Within r2SCAN+U, C$_8$H$_8$N$_2$Na$_2$O$_{14}$U [P$\bar{1}$, triclinic] is found to have an electron effective mass m$_n$* (density of states) of 12 m_e, an effective density of states for electrons at T = 300 K of 1e+21 cm^-3, an energy of the next conduction band above the lowest one of 0.10 eV, an effective mass (holes) of 21 m_e, a m$_h$* (DOS) of 13 m_e and a N$_v$ at 300 K of 1.2e+21 cm^-3.